Calculated properties

We ran PET-MAD-S 1.6 (machine-learned potential) on AlInK2 (I-4m2, tetragonal) and found that its conventional cell volume is 238.0 Å³ and its number of atoms in the cell is 8.